Simulation summary

Formula	Space group	System	Theory	Wavenumber below which modes carry 50% of the heat in a polycrystal with 100 nm grains [cm^-1]	Wavenumber below which modes carry 90% of the heat in a polycrystal with 100 nm grains [cm^-1]
Ba2InSbO	P21/m	at 300 K	r2SCAN+rVV10	44	108
AlBa<sub>2</sub>GeP	P2<sub>1</sub>/m	temperature: 300 K	r2SCAN+rVV10	52	117
GaCuAgF<sub>6</sub>	C2/c	temperature: 300 K	r²SCAN	48	210
YScO2(O2)	Cm	at 300 K	r²SCAN	123	254
V<sub>3</sub>CuO<sub>8</sub>	P-1	temperature: 300 K	r²SCAN	84	269
TiNiF<sub>6</sub>	R-3	temperature: 600 K	r2SCAN+U	80	302
Ca4TbO(BO3)3	Cm	at 300 K	r²SCAN	88	331
Pd<sub>3</sub>NiHf<sub>3</sub>As<sub>4</sub>	Pm	temperature: 600 K	r²SCAN	46	89
Sr2LaNbN4	Pmn21	at 300 K	r²SCAN	61	148
InTeO<sub>3</sub>F	P2<sub>1</sub>/c	temperature: 300 K	r2SCAN+rVV10	49	165
Na<sub>4</sub>SiO<sub>4</sub>	P-1	temperature: 300 K	r²SCAN	82	221
LBO (LiB<sub>3</sub>O<sub>5</sub>)	-	temperature: 600 K	r²SCAN	94	611